Calculated properties

Zn3Sn2SiO9 (C2); SevenNet-0+D3(BJ) (machine-learned potential); cell volume V (Z = 2): 468.9 Å³; volume per atom: 15.63 Å³
Au3 Sn1 (Pm-3m); WC; conventional cell volume: 75.21 Å³; number of formula units Z: 1; volume per atom: 18.80 Å³